SnGe3Si6 [#44], +3% (100) biaxial strain, out-of-plane dimension fixed by BEEF-vdW -> lowest optical-branch frequency at the BZ center (negative for an imaginary mode) 54.36 cm-1
V3PdN [#221] by HSE12s -> lowest optical-branch frequency at the BZ center (negative for an imaginary mode) 164.4 cm-1
TaRu5 [Cmmm], on the lattice of TaNi5 by r2SCAN meta-GGA -> lowest optical-branch frequency at the BZ center (negative for an imaginary mode) 182.1 cm-1
CaPd2AgZn2 [P-3m1] by HSE03 -> lowest optical-branch frequency at the BZ center (negative for an imaginary mode) 66.78 cm-1
tetragonal scheelite BiVO4 [I41/a] by DFT-LDA -> lowest optical-branch frequency at the BZ center (negative for an imaginary mode) 76.04 cm-1
MgAs2O6 [#162] by rev-vdW-DF2 -> lowest optical-branch frequency at the BZ center (negative for an imaginary mode) 183.4 cm-1
InAlS3 [R3c], +2% biaxial strain in the (0001) plane, other dimensions held by DFT (PBEsol) -> lowest optical-branch frequency at the BZ center (negative for an imaginary mode) 83.96 cm-1, mean clamped-ion dielectric constant 8.496, n_avg (long-wavelength limit, mean over directions) 2.915
CaMn2O8 [#164] by LDA+U -> lowest optical-branch frequency at the BZ center (negative for an imaginary mode) 61.15 cm-1